Simulation summary

the study of a defect (r2SCAN+rVV10, against HSE06's band edges) run on Cu2MgSnTe4 [I-42m], Ni on Cu's site finished: defect's formation energy in mid-gap, under the growth that favours it = 0.81 eV
the study of a defect (r2SCAN, against HSE06's band edges) run on indium gallium aluminum antimonide (InGaAl₂Sb₄) [I-42m], Hᵢ finished: defect's formation energy in mid-gap, under the growth that favours it = 1.87 eV
the study of a defect (r2SCAN+rVV10, against HSE06's band edges) run on magnesium cadmium telluride (MgCd₃Te₄) [P-43m], Oᵢ finished: defect's formation energy in mid-gap, under the growth that favours it = 3.13 eV, interstitial's formation energy in mid-gap, from its element = -0.95 eV
the study of a defect (r2SCAN, against HSE06's band edges) run on perovskite YGaO₃ [Pnma], Clᵢ finished: defect's formation energy in mid-gap, under the growth that favours it = 7.78 eV, interstitial's formation energy in mid-gap, from its element = 6.58 eV
the study of a defect (r2SCAN, against HSE06's band edges) run on CuHg₂BSe₄ [I-4], Coᵢ finished: defect's formation energy in mid-gap, under the growth that favours it = 1.51 eV, interstitial's formation energy in mid-gap, from its element = 0.93 eV
the study of a defect (r2SCAN, against HSE06's band edges) run on Be₅Al₆Si₅As₁₆ [P-4], Ga_Si finished: defect's formation energy in mid-gap, under the growth that favours it = -0.98 eV
the study of a defect (r2SCAN, against HSE06's band edges) run on zinc-blende AlP [F-43m], Co_Al finished: defect's formation energy in mid-gap, under the growth that favours it = 1.78 eV